Q: What does r2SCAN+U give for Gd-211 (BaGd2CuO5)?
A: The volume of the unit cell (Z = 4) is 509.4 Å³ and the volume per atom is 14.15 Å³.

Task: estimate the RPBE+D3 result for PbSnPBi in R3m.
Answer: volume of the unit cell (hexagonal axes) 465.7 Å³ and number of atoms in the cell 12

Task: estimate the r2SCAN+SOC result for Hf2ZrN in Immm, No. 71.
Answer: volume of the unit cell (Z = 2) 141.1 Å³ and volume per atom 17.64 Å³

Q: What does r2SCAN give for Al5P2As3 in Imm2, No. 44?
A: The volume of the unit cell is 437.4 Å³, the number of atoms in the cell is 20 and the volume per atom is 21.87 Å³.

Q: What does r2SCAN+rVV10 give for In3P2As in P3m1, No. 156?
A: The volume of the unit cell (Z = 1) is 158.0 Å³.

Q: What does PBEsol give for Cd3P2 in Pn-3m?
A: The volume of the unit cell (Z = 2) is 236.5 Å³.

Task: estimate the PBE result for Zr4H7O in P-43m, No. 215.
Answer: volume of the unit cell 115.6 Å³ and number of atoms in the cell 12

Task: estimate the PBEsol result for Ta2B in Pbcn, No. 60.
Answer: volume of the unit cell 174.5 Å³, number of atoms in the cell 12 and volume per atom 14.54 Å³